Formula; Space group; Functional; Result
SrAlBi2; P4/mmm; DFT-LDA; "unit cell volume 110.2 Å³; number of atoms in the cell 4"
W4Mo4Re3Si22; C2/m; r2SCAN meta-GGA; unit cell volume (66 atoms) 875.8 Å³